Calculated properties

According to GGA-PBEsol, Li3LaAs2 (P-3m1) has an absorption edge at α = 10 μm⁻¹ of 1.102 eV, an optical reflectance for 589 nm light of 41.06 %, a refractive index at 589 nm of 3.909, an extinction coefficient κ (λ = 589 nm) of 1.560, a refractive index at 193 nm of 1.152 and an extinction coefficient κ (λ = 193 nm) of 2.290.

According to evGW0@PBEsol, ZnHF (Pmn21) has an absorption edge at α = 10 μm⁻¹ of 5.267 eV, an optical reflectance for 589 nm light of 9.301 %, a refractive index at 589 nm of 1.878, an extinction coefficient κ (λ = 589 nm) of 0.000, a refractive index at 193 nm of 2.006 and an extinction coefficient κ (λ = 193 nm) of 1.474.